Calculated properties

CaScB₄ (112̄0) surface (P6/mmm, No. 191), 4.8 Å film; PET-OMAD-S (machine-learned potential); surface energy σ 2.26 J m⁻²
NdNi₂In (001) surface (Pmma, No. 51), In termination above Nd; r²SCAN; surface energy σ 0.75 J m⁻²
TiIr₂ (011) surface (Immm, No. 71); r²SCAN; surface energy σ 2.07 J m⁻²
C₂₀H₂₄N₂O₁₄Rb₂ (010) surface (P1̄, No. 2), H termination above 2 H; r²SCAN+rVV10; surface energy σ 0.20 J m⁻²
Cu₃As (110) surface (Pm3̄m, No. 221); r²SCAN; surface energy σ 0.94 J m⁻²
Zr₃GaO (001) surface (Cmcm, No. 63); r²SCAN; surface energy σ 2.02 J m⁻²
Pb₄GeTeS₄ (112̄0) surface (R3m, No. 160); r²SCAN+rVV10; surface energy σ 0.55 J m⁻²
HfTa4C5 (I4/m), (100) surface, 10.6 Å film; r²SCAN; surface energy σ 2.43 J m⁻²
Hf₄GaN₂ (023) surface (Cmcm, No. 63); r²SCAN; surface energy σ 2.02 J m⁻²
scheelite LuVO₄ (114) surface; r²SCAN; surface energy σ 1.02 J m⁻²
RbPdCd₃ (010) surface (Imma, No. 74); r²SCAN; surface energy σ 0.49 J m⁻²
Au₂TiAl (211) surface (Fm3̄m, No. 225); r²SCAN; surface energy σ 1.32 J m⁻²